MnFe2Co [Fm-3m, #225] was studied in DFT (r2SCAN), where its total spin moment per formula unit equals 10.79 μB.